Computed values

BaRuF6 (space group R-3m) / GW (G0W0 from r2SCAN) / calculated E_g: 3.51 eV
C14 Cr2Ti / vdW-DF2 / C33: 263 GPa / C44: 44.8 GPa / C66: 73.1 GPa
orthorhombic CuNi3 (space group Imm2) / r2SCAN with spin–orbit coupling / spin magnetisation: 0.55 T
chalcopyrite ZnGeAs2 (space group I-42d), Al on Ge's site / r2SCAN with HSE06 band edges / (0/-1) level relative to the valence band maximum: 0.01 eV / (0/-1) level's depth below the conduction band minimum: 1.02 eV
tetragonal AlCu4Y2Ge3 (space group P-4m2) / r²SCAN / cell volume per atom: 16.6 Å³ per atom
Ca2NiRhGe2 (space group P-4m2) / r²SCAN / reflectance at 450 nm: 43 % / reflectance at 550 nm: 45 % / reflectance at 633 nm: 47 % / reflectance at 650 nm: 47 %
trigonal BiCaAsO6 (space group P312), +1% biaxial strain in (11-20), no Poisson relaxation / r²SCAN / static dielectric constant κ: 11.6
monoclinic Sn2GaAu4Sb (space group P2/m) / r²SCAN (remark: elastically unstable) / elastic constant C46: 24.0 GPa
Ag2GeS3 (space group Cmc21), neutral Ag vacancy, Ag-rich / r²SCAN / formation energy without structural relaxation: 1.11 eV
MnRhGe (space group Pnma) / r²SCAN / net magnetization: 1.31 Bohr magnetons per atom
tetragonal AlFe2RuC (space group P4/mmm) / optPBE-vdW / DOS near E_F (about ±0.2 eV): 0.821 states/eV per atom / spin polarization near the Fermi level: -62.84 % / max. atomic spin moment m_s: 1.552 μB / spin-orbit-induced magnetic anisotropy energy (positive for an easy axis): -0.076 meV per atom / E_MCA/V (easy axis positive): -1.044 MJ/m³ / atomic orbital magnetic moment (most magnetic element): 0.023 μB
orthorhombic Li2Mg2S3O12 (space group Pbcn), point defect Cu(Mg) / HSE / (+1/0) level relative to the valence band maximum: 0.00 eV / (+1/0) level's depth below the conduction band minimum: 7.77 eV / (0/-1) level relative to the valence band maximum: 3.94 eV / (0/-1) level's depth below the conduction band minimum: 3.83 eV / (-1/-3) level relative to the valence band maximum: 6.59 eV / (-1/-3) level's depth below the conduction band minimum: 1.18 eV
T′-La2CuO4 (space group I4/mmm), Br substituting for O (4-fold site), 5% Br / GGA-PBEsol / DOS near E_F (about ±0.4 eV): 0.129 states/eV per atom
monoclinic LaAs2 (space group P2_1/c) / HSE / calculated lowest direct bandgap: 1.23 eV / crystallographic density D_x: 6.37 g/cm3 / energy relative to competing phases: -14 meV per atom [expt.: LaAs2 (high-temperature LaAs2 type (above 750 C), C2/c): density = 6.389 g/cm³ (B2/b setting, gamma = 135.16 deg, X-ray diffraction)]
hexagonal GaMg14Sb (space group P-6m2) / r²SCAN / product of resistivity and electron mean free path along the least favourable axis: 19.6 ×10⁻¹⁶ Ω m²
orthorhombic InAu (space group Cmcm) / r²SCAN / reflectance at 450 nm: 80 % / reflectance at 550 nm: 79 % / reflectance at 633 nm: 78 % / reflectance at 650 nm: 78 %
orthorhombic ZnNi2Ba2 (space group Immm) / r²SCAN / average Bader charge of Ba: 1.04 e / average Bader charge of Ni: -0.88 e / average Bader charge of Zn: -0.32 e
Co2Si(001)/SrO(100) interface / r2SCAN+rVV10 / shortest interatomic distance across the interface: 1.77 angstrom / interfacial dipole shift: 3.40 eV
hexagonal Cu6NbY2 (space group P6/mmm) / GGA-PBEsol (remark: without LO-TO splitting) / ω_max(Γ): 254 cm^-1
WMo2Se4S2 (space group P3m1) / r²SCAN / powder d_eff: 9.22 pm/V / maximum SHG coefficient d for parallel pump and harmonic polarizations: 13.3 pm/V / nonlinear optical Miller delta δ_M: 0.008 pm/V
orthorhombic Al5P3S3 (space group Pmm2), 600 K / r²SCAN / frequency at 50% cumulative lattice thermal conductivity: 74 cm^-1 / frequency at 90% cumulative lattice thermal conductivity: 190 cm^-1
KNa2TlF6 (space group R3) / r²SCAN / calculated E_g: 4.16 eV
Ag3Pd3IrO8 (space group C2/m) / HSE / highest Ir on-site moment magnitude within atom-centered spheres: 0.76 μB / highest O on-site moment magnitude within atom-centered spheres: 0.12 μB
CsSmCdTe3 (space group Cmcm) / HSE (remark: 4f levels left out) / calculated E_g: 2.15 eV
La3O4 (space group Pnma) / r²SCAN / net magnetization: 0.00 Bohr magnetons per atom
ScInS3 (space group Cmc21) / r²SCAN (remark: signs depend on the cell's orientation) / nonlinear optical coefficient d31: 17.3 pm/V / nonlinear optical coefficient d33: -17.0 pm/V / nonlinear optical coefficient d32: 4.10 pm/V
Y2Au3Zn (space group Fmmm) / r²SCAN / reflectance at 450 nm: 43 % / reflectance at 550 nm: 65 % / reflectance at 633 nm: 65 % / reflectance at 650 nm: 65 %
orthorhombic Zn5Ag5Ba2 (space group Pmmm) / r²SCAN / interband ε_2 at 3 eV: 4.7 / interband ε_2 at 5 eV: 4.7
orthorhombic CaLuO4B (space group Pnma), 300 K / r²SCAN / κ_ph ∥ a: 1.7 W/(m·K) / κ_L along b: 4.3 W/(m·K) / lattice thermal conductivity along the c axis: 2.7 W/(m·K)
orthorhombic ZnZrSc (space group Cmcm) / r²SCAN / product of resistivity and electron mean free path along the least favourable axis: 34.3 ×10⁻¹⁶ Ω m²
tetragonal Zr2ON2 (space group I4/mmm) / r²SCAN / EFG tensor eigenvalue V_zz for Zr: 1.29 ×10²¹ V/m² / η_Q(Zr): 0.00 / Zr quadrupolar coupling constant C_Q (absolute value): 5.51 MHz / maximum zirconium nuclear quadrupole resonance (NQR) frequency: 1.65 MHz / EFG tensor eigenvalue V_zz for O: 0.125 ×10²¹ V/m² / η_Q(O): 0.00
BaO-doped HfO2 glass (10 mol% BaO) / r2SCAN+rVV10 (remark: a learned potential made the glass) / dens.: 8.836 g/cm3 / tensile modulus: 126.971 GPa / average cation coordination: 6.449 / mean bond distance: 2.194 angstrom / ΔE_f: -3.695 eV per atom